MACE-MPA-0 (machine-learned potential) run on HgZnO2 [R3m] finished: volume of the conventional unit cell (hexagonal axes) = 362.3 Å³, number of atoms in the cell = 24
r2SCAN run on In5P4As [Imm2] finished: conventional cell volume = 525.3 Å³, number of formula units Z = 2, volume per atom = 26.26 Å³